First-principles data

amorphous La1O0.91N0.39 on 4H-SiC by r²SCAN (remark: a learned potential made the glass) → dielectric layer mass density 5.761 g/cc, electronic dielectric constant of the gate insulator 4.998
amorphous Al2Be2O5 on monolayer MoS2 by r²SCAN (remark: a learned potential made the glass; this method failed its lab check) → dielectric layer mass density 2.587 g/cc, electronic dielectric constant of the gate insulator 2.564
Al2Mg2O5 in contact with Ga2AsP by r²SCAN (remark: a learned potential made the glass; this method failed its lab check) → dielectric layer mass density 2.834 g/cc, electronic dielectric constant of the gate insulator 2.681
Ga0.9Zn0.1O1.45 in contact with InGaAs2 by r²SCAN (remark: a learned potential made the glass; this method failed its lab check) → dielectric layer mass density 5.151 g/cc, electronic dielectric constant of the gate insulator 3.522